{"compound": "WOsAl₂Si₂", "space_group": "P4/mmm", "method": "r²SCAN", "cell volume (Z = 1) [Å³]": 81.90}
{"compound": "CaGeF6", "space_group": "Fm-3m", "method": "r²SCAN", "remark": "doubtful: two programs disagree under PBEsol", "cell volume (Z = 4) [Å³]": 527.8}